1. SnInY in Cmcm: DFT (r2SCAN) width of hyperbolic range 0.00 eV, mean interband ε2 from 800 to 2500 nm 39
2. Sn4SbSeS2 in P2/m: r²SCAN+rVV10 width of hyperbolic range 0.00 eV, mean interband ε2 from 800 to 2500 nm 17
3. Zn6Ga5Al in C2/m: DFT (r2SCAN) width of hyperbolic range 0.00 eV, mean interband ε2 from 800 to 2500 nm 35
4. Pd8YBaB2 in P6/mmm: DFT (r2SCAN) width of hyperbolic range 0.00 eV, mean interband ε2 from 800 to 2500 nm 41